compound  symmetry  case  functional  remark  formation energy with Fermi level in mid gap [eV]
cadmium cyanamide  No. 166  vacancy on the cadmium sublattice, atomic chemical potentials pinned by the products of host decomposition  r²SCAN with HSE06 band edges  further charges may be stable  1.69